Calculations on rutile ruthenium(IV) oxide (under biaxial strain of +3% in the (110) plane, other dimensions fixed) with HSE06 hybrid DFT yield a lowest ω_opt(Γ) (< 0 if imaginary) of 197.2 1/cm. With r2SCAN+D4, we obtain for the (010) face of bismuth(III) oxide (Pbcn) (thickness t = 10.4 Å) a surface ionization energy of 5.06 eV. With HSE06 hybrid DFT, we obtain for Hf3ZrN4 (P4/mmm) a lowest ω_opt(Γ) (< 0 if imaginary) of 110.8 1/cm. Calculations on AgTa3S6 (P6_3/mcm) with r2SCAN meta-GGA yield a bandwidth of hyperbolic dispersion of 0.71 eV and a mean interband ε″ (800–2500 nm) of 1.9.